DFT results

r2SCAN meta-GGA gives BaCr2O7 (C2/c) a C46 of 1.1 GPa. BEEF-vdW predicts that In2GaAlSb4 (P-4m2) has a cell volume per atom of 34 Å3/atom. dielectric-dependent PBE0 predicts that Si with an amorphous Ti0.8Y0.2O1.9 overlayer (remark: a learned potential made the glass; this method failed its lab check) has a theoretical Eg,ins of 4.923 eV. r2SCAN meta-GGA predicts that hexagonal Mn6Ta3Ti3Ge2Si4 (P-62m, hexagonal) (remark: the magnetic order is undecided) has a net magnetic moment μ of 0.0 μB/atom.